1. ThZrO4 (P-4m2): DFT (r2SCAN) formation energy from the elements -3.8 eV/atom